First-principles data

tetragonal YTe2 (space group P4/nmm), (100) surface plane, outermost layer YTe2, subsurface YTe2
functional: r²SCAN+rVV10
change in distance of the outermost Y atoms from the slab midplane on relaxation: -0.41 Å

hexagonal ScZn2 (space group P6_3/mmc), (10-10) surface plane, outermost layer Sc2Zn, subsurface 2 Zn
functional: r2SCAN
change in distance of the outermost Sc atoms from the slab midplane on relaxation: -0.03 Å
change in distance of the outermost Zn atoms from the slab midplane on relaxation: 0.10 Å

ZnP2 (space group Pna21), (100) surface, ending in Zn over P
functional: r2SCAN
change in distance of the outermost Zn atoms from the slab midplane on relaxation: -0.40 Å

orthorhombic MgSiP2 (space group Pna2_1), (010) surface plane, outermost layer P, subsurface MgSi
functional: r2SCAN
change in distance of the outermost P atoms from the slab midplane on relaxation: 0.19 Å

orthorhombic LuNiO3 (space group Imma), (001) surface plane, outermost layer half a layer of Lu, subsurface half a layer of O, O, half a layer of Lu and 2 Ni
functional: r2SCAN
change in distance of the outermost Lu atoms from the slab midplane on relaxation: -0.54 Å

orthorhombic BaCaMgSbAs (space group Cmc2_1), (100) surface plane, outermost layer BaCaMgSbAs, subsurface BaCaMgSbAs
functional: r²SCAN+rVV10
change in distance of the outermost Ca atoms from the slab midplane on relaxation: -0.29 Å
change in distance of the outermost Sb atoms from the slab midplane on relaxation: 0.32 Å
change in distance of the outermost Ba atoms from the slab midplane on relaxation: -0.04 Å
change in distance of the outermost Mg atoms from the slab midplane on relaxation: -0.07 Å
change in distance of the outermost As atoms from the slab midplane on relaxation: -0.35 Å

orthorhombic SrGaH5 (space group Pnma), (001) surface plane, outermost layer H (out of GaH3), subsurface GaH2 (out of GaH3) and 2 H
functional: r2SCAN
change in distance of the outermost H atoms from the slab midplane on relaxation: 0.06 Å

YScO3 (space group R-3), (0001) surface, ending in Y over 3 O
functional: r2SCAN
change in distance of the outermost Y atoms from the slab midplane on relaxation: -0.34 Å

L12 ScPd3 (space group Pm-3m), (111) surface, ending in ScPd3 over ScPd3
functional: r2SCAN
change in distance of the outermost Sc atoms from the slab midplane on relaxation: -0.13 Å
change in distance of the outermost Pd atoms from the slab midplane on relaxation: -0.02 Å

tetragonal Mg3RhPd2 (space group P4/mmm), (100) surface plane, outermost layer half a layer of Mg, subsurface RhPd2
functional: r2SCAN
change in distance of the outermost Mg atoms from the slab midplane on relaxation: -0.12 Å

TaMo2B2 (space group P4/mbm), (201) surface, ending in B over Mo
functional: r2SCAN
change in distance of the outermost B atoms from the slab midplane on relaxation: -0.14 Å

triclinic MnSnF4 (space group P-1), (1-11) surface plane, outermost layer F, subsurface F and F
functional: r²SCAN+U
change in distance of the outermost F atoms from the slab midplane on relaxation: 0.14 Å

orthorhombic GeSb2Te4 (space group Pbam), (110) surface plane, outermost layer Sb, subsurface 2 Te
functional: r²SCAN+rVV10
change in distance of the outermost Sb atoms from the slab midplane on relaxation: -0.03 Å

Ba3Te4O11 (space group P-1), (01-1) surface, ending in O over O, half a plane of O, Te and Te
functional: r2SCAN
change in distance of the outermost O atoms from the slab midplane on relaxation: -0.31 Å

trigonal BaZn2F6 (space group P-31m), (10-10) surface plane, outermost layer 2 F, subsurface Zn
functional: r2SCAN
change in distance of the outermost F atoms from the slab midplane on relaxation: 0.03 Å

cubic NpH2 (space group Fm-3m), (100) surface plane, outermost layer half a layer of H, subsurface Np
functional: r2SCAN
change in distance of the outermost H atoms from the slab midplane on relaxation: -1.44 Å